(02-21)-oriented rhombohedral FeGa surface (R-3m), Ga termination above 2 Ga
functional: r2SCAN meta-GGA
E<sub>vac</sub> − E<sub>F</sub>: 4.60 eV

RuCo2Ni (P-6m2), (11-20) surface, 3.8 Å film
functional: r2SCAN meta-GGA
E<sub>vac</sub> − E<sub>F</sub>: 4.35 eV

(0001)-oriented hexagonal Ta<sub>2</sub>N surface (P-31m)
functional: r2SCAN meta-GGA
E<sub>vac</sub> − E<sub>F</sub>: 4.85 eV

(100)-oriented cubic Mg<sub>3</sub>Ta<sub>2</sub>Al<sub>18</sub> surface (Fd-3m), 2 Al termination above 4 Al (out of MgAl<sub>4</sub>) and 2 Al
functional: r2SCAN meta-GGA
E<sub>vac</sub> − E<sub>F</sub>: 4.30 eV

(11-20)-oriented hexagonal LaAuSi surface (P-6m2), 6.5 Å thick layer
functional: MS1
E<sub>vac</sub> − E<sub>F</sub>: 3.65 eV

(110)-oriented cubic ScNiSn surface (F-43m), 6.5 Å thick layer
functional: vdW-DF-cx
E<sub>vac</sub> − E<sub>F</sub>: 3.95 eV

(210)-oriented orthorhombic LiZn<sub>2</sub>FeS<sub>4</sub> surface (Pmc2<sub>1</sub>)
functional: r2SCAN meta-GGA
E<sub>vac</sub> − E<sub>F</sub>: 5.98 eV

(100)-oriented monoclinic Sc<sub>5</sub>GeTe<sub>5</sub> surface (C2/m), 12.1 Å thick layer
functional: HISS
E<sub>vac</sub> − E<sub>F</sub>: 3.83 eV

Co3Zn (Fm-3m), (210) surface
functional: r2SCAN meta-GGA
E<sub>vac</sub> − E<sub>F</sub>: 4.44 eV

CuS2Br6 (P-1), (011) surface
functional: r²SCAN+rVV10
E<sub>vac</sub> − E<sub>F</sub>: 5.43 eV

VCrCo2Si2 (P21/m), (101) surface
functional: GGA-PBEsol
E<sub>vac</sub> − E<sub>F</sub>: 4.53 eV

Th7Ir3 (P63mc), (10-11) surface, ending in Th (out of 3 Th) over Th
functional: r2SCAN meta-GGA
E<sub>vac</sub> − E<sub>F</sub>: 2.94 eV

(100)-oriented monoclinic Ni<sub>3</sub>PtSi<sub>4</sub> surface (Pm), Si termination above 2 Ni
functional: r2SCAN meta-GGA
E<sub>vac</sub> − E<sub>F</sub>: 4.95 eV

(110)-oriented tetragonal MgCdSSe surface (P4/mmm), 8.2 Å thick layer
functional: GGA-PBEsol
E<sub>vac</sub> − E<sub>F</sub>: 4.90 eV

La5Ag3 (I4/mcm), (310) surface
functional: r2SCAN meta-GGA
E<sub>vac</sub> − E<sub>F</sub>: 2.96 eV

Ti2SnN, (11-20) film, about 8 Å thick (on the ordered crystal's own axes), with Ge for the outermost Sn
functional: r2SCAN meta-GGA
remark: doubtful
E<sub>vac</sub> − E<sub>F</sub>: 3.59 eV

(10-11)-oriented rhombohedral Ca<sub>4</sub>IrO<sub>6</sub> surface (R-3c), Ca termination above 2 O
functional: r2SCAN meta-GGA
E<sub>vac</sub> − E<sub>F</sub>: 3.31 eV

(10-10)-oriented hexagonal SrLaIn surface (P6<sub>3</sub>/mmc), 9.7 Å thick layer
functional: r2SCAN meta-GGA
E<sub>vac</sub> − E<sub>F</sub>: 3.18 eV

(11-20)-oriented ZrNiAl-type ScRuSi surface, 2 Ru termination above 3 Si
functional: r2SCAN meta-GGA
E<sub>vac</sub> − E<sub>F</sub>: 4.53 eV

(110)-oriented Heusler MgPd<sub>2</sub>Sb surface, 9.1 Å thick layer
functional: GGA-PBEsol
E<sub>vac</sub> − E<sub>F</sub>: 4.31 eV

(100)-oriented orthorhombic CaAg<sub>2</sub>Ga surface (Pnma), 11.6 Å thick layer
functional: DFT-LDA
E<sub>vac</sub> − E<sub>F</sub>: 3.01 eV

(101)-oriented tetragonal Mg<sub>2</sub>Pt surface (I4/mcm)
functional: r2SCAN meta-GGA
E<sub>vac</sub> − E<sub>F</sub>: 3.89 eV

(10-11)-oriented rhombohedral Fe<sub>3</sub>Al<sub>13</sub> surface (R3c), 3 Al termination above Fe
functional: r2SCAN meta-GGA
E<sub>vac</sub> − E<sub>F</sub>: 4.35 eV

(103)-oriented tetragonal YRh<sub>2</sub>Si<sub>2</sub> surface (I4/mmm), Rh termination above Si
functional: r2SCAN meta-GGA
E<sub>vac</sub> − E<sub>F</sub>: 4.20 eV

(110)-oriented tetragonal Fe<sub>2</sub>CoRh surface (P4/mmm)
functional: r2SCAN meta-GGA
E<sub>vac</sub> − E<sub>F</sub>: 4.83 eV

(110)-oriented tetragonal ZrV<sub>2</sub>Ga<sub>4</sub> surface (I4/mmm), Ga termination above 2 V
functional: r2SCAN meta-GGA
E<sub>vac</sub> − E<sub>F</sub>: 4.89 eV

NaAg2 (Fd-3m), (111) surface, ending in Na over 3 Ag
functional: r2SCAN meta-GGA
E<sub>vac</sub> − E<sub>F</sub>: 2.43 eV

(10-10)-oriented hexagonal Mg<sub>3</sub>Y<sub>3</sub>Ir<sub>2</sub>Au surface (P-62m), 12.7 Å thick layer
functional: r2SCAN meta-GGA
E<sub>vac</sub> − E<sub>F</sub>: 2.93 eV

BaYGe (I4/mmm), (001) surface
functional: r2SCAN meta-GGA
E<sub>vac</sub> − E<sub>F</sub>: 1.81 eV

(100)-oriented tetragonal Sc<sub>3</sub>Mo<sub>4</sub> surface (I4/mmm), 4.8 Å thick layer
functional: HSE06 hybrid DFT
E<sub>vac</sub> − E<sub>F</sub>: 3.40 eV

(101)-oriented tetragonal Mn<sub>3</sub>Co<sub>4</sub>Ge surface (I4/mmm), Co termination above Mn, Co, Mn, Co and Mn
functional: r2SCAN meta-GGA
E<sub>vac</sub> − E<sub>F</sub>: 4.21 eV

(001)-oriented tetragonal Li<sub>2</sub>NiGe<sub>2</sub> surface (P4/mbm), NSP calculation
functional: r2SCAN meta-GGA
E<sub>vac</sub> − E<sub>F</sub>: 2.34 eV